GeSiN2S (P-1)
functional: PET-MAD, harmonic, on a structure that the potential relaxed and DFT didn't
edge ratio ν_high/ν_low of the lowest-lying vibrational band gap predicted by an ML potential (1 for a gapless spectrum): 1
MLIP zero-point energy E_ZPE: 86.5 meV/atom
harmonic lattice entropy at 298 K from ML force field phonons: 82.5 J/(mol K)

MoMnSb2 (P21/m)
functional: PET-OMat, harmonic, on a structure that the potential relaxed and DFT didn't
edge ratio ν_high/ν_low of the lowest-lying vibrational band gap predicted by an ML potential (1 for a gapless spectrum): 1
MLIP zero-point energy E_ZPE: 27.2 meV/atom
harmonic lattice entropy at 298 K from ML force field phonons: 145.2 J/(mol K)

V5ReN3 (Cm)
functional: a learned potential, harmonic, on a structure that the potential relaxed and DFT didn't
edge ratio ν_high/ν_low of the lowest-lying vibrational band gap predicted by an ML potential (1 for a gapless spectrum): 1.41
MLIP zero-point energy E_ZPE: 68.1 meV/atom
harmonic lattice entropy at 298 K from ML force field phonons: 165.6 J/(mol K)

Cu3Zn3In (P21/m)
functional: PET-MAD, harmonic, on a structure that the potential relaxed and DFT didn't
edge ratio ν_high/ν_low of the lowest-lying vibrational band gap predicted by an ML potential (1 for a gapless spectrum): 1
MLIP zero-point energy E_ZPE: 25.7 meV/atom
harmonic lattice entropy at 298 K from ML force field phonons: 266.0 J/(mol K)

Y2ThRu6 (C2/c)
functional: PET-MAD, harmonic, on a structure that the potential relaxed and DFT didn't
edge ratio ν_high/ν_low of the lowest-lying vibrational band gap predicted by an ML potential (1 for a gapless spectrum): 1
MLIP zero-point energy E_ZPE: 23.9 meV/atom
harmonic lattice entropy at 298 K from ML force field phonons: 355.5 J/(mol K)

NbH (R-3m)
functional: a learned potential, harmonic, on a structure that the potential relaxed and DFT didn't
edge ratio ν_high/ν_low of the lowest-lying vibrational band gap predicted by an ML potential (1 for a gapless spectrum): 4.71
MLIP zero-point energy E_ZPE: 133.8 meV/atom
harmonic lattice entropy at 298 K from ML force field phonons: 34.8 J/(mol K)

BaZnSi (P63/mmc)
functional: a learned potential, harmonic, on a structure that the potential relaxed and DFT didn't
edge ratio ν_high/ν_low of the lowest-lying vibrational band gap predicted by an ML potential (1 for a gapless spectrum): 1.29
MLIP zero-point energy E_ZPE: 26.8 meV/atom
harmonic lattice entropy at 298 K from ML force field phonons: 114.0 J/(mol K)

BaHfWO6 (Pnnm)
functional: PET-MAD, harmonic, on a structure that the potential relaxed and DFT didn't
edge ratio ν_high/ν_low of the lowest-lying vibrational band gap predicted by an ML potential (1 for a gapless spectrum): 1.06
MLIP zero-point energy E_ZPE: 62.9 meV/atom
harmonic lattice entropy at 298 K from ML force field phonons: 206.1 J/(mol K)

HBO2 (P1)
functional: a learned potential, harmonic, on a structure that the potential relaxed and DFT didn't
edge ratio ν_high/ν_low of the lowest-lying vibrational band gap predicted by an ML potential (1 for a gapless spectrum): 1.01
MLIP zero-point energy E_ZPE: 177.0 meV/atom
harmonic lattice entropy at 298 K from ML force field phonons: 30.4 J/(mol K)
experiment: HBO2 (phase not stated): standard entropy 40 J/(mol K) (298.15 K)

YHfGe2N5 (Pnma)
functional: PET-MAD, harmonic, on a structure that the potential relaxed and DFT didn't
edge ratio ν_high/ν_low of the lowest-lying vibrational band gap predicted by an ML potential (1 for a gapless spectrum): 1
MLIP zero-point energy E_ZPE: 74.7 meV/atom
harmonic lattice entropy at 298 K from ML force field phonons: 157.5 J/(mol K)

Bi2CuInO6 (C2/m)
functional: PET-MAD, harmonic, on a structure that the potential relaxed and DFT didn't
edge ratio ν_high/ν_low of the lowest-lying vibrational band gap predicted by an ML potential (1 for a gapless spectrum): 1.14
MLIP zero-point energy E_ZPE: 49.5 meV/atom
harmonic lattice entropy at 298 K from ML force field phonons: 266 J/(mol K)

Ba2Y2S5 (P21/m)
functional: PET-MAD, harmonic, on a structure that the potential relaxed and DFT didn't
edge ratio ν_high/ν_low of the lowest-lying vibrational band gap predicted by an ML potential (1 for a gapless spectrum): 1
MLIP zero-point energy E_ZPE: 31.0 meV/atom
harmonic lattice entropy at 298 K from ML force field phonons: 312.3 J/(mol K)